AlMg$_{2}$LiSe$_{4}$ (#82) / optB88-vdW / E$_{form}$ -1.3 eV per atom
C$_{11}$H$_{14}$O$_{3}$ (#1) / r2SCAN+rVV10 / theoretical E$_{g}$ 4.7 eV
amorphous Y55Hf45 oxynitride with 27% N / r2SCAN+rVV10 (remark: a learned potential made the glass) / clamped-ion relative permittivity 4.83 / relative permittivity ε$_{r}$ (static) 21.4
Li7SbAs4 (C2/c) / DFT (r2SCAN) / convex hull distance ΔE$_{hull}$ 0.0 meV per atom / cohesive energy 2.75 eV per atom / mass density 3.36 g/cc / ΔH$_{f}$ (incl. SOC) -0.663 eV per atom
BeZnGe$_{2}$Bi$_{4}$ (#82) / DFT (r2SCAN) / lowest optical-branch frequency at the BZ center (negative for an imaginary mode) 41.37 cm⁻¹
SnIrRhHf (#119) / DFT (r2SCAN) / N(E$_{F}$) including spin-orbit coupling 0.15 per eV per atom
HfSr$_{2}$S$_{4}$ (#139) / DFT (PBEsol) / hole conductivity effective mass (directional harmonic mean) 0.749 m_e / Voigt–Reuss–Hill shear modulus 32.03 GPa / E$_{VRH}$ 82.76 GPa / elastic tensor component C$_{11}$ 141.8 GPa / elastic tensor component C$_{12}$ 23.24 GPa
Bi$_{7}$Ba$_{10}$Sb$_{3}$O$_{30}$ (#2), substitutional chlorine impurity at the oxygen site, site 2i at 0.37 0.57 0.12 / r2SCAN with HSE06 band edges (remark: further charges may be stable) / (+1/-1) thermodynamic transition level above the valence band edge 0.95 eV / (+1/-1) thermodynamic transition level below the conduction band edge 0.50 eV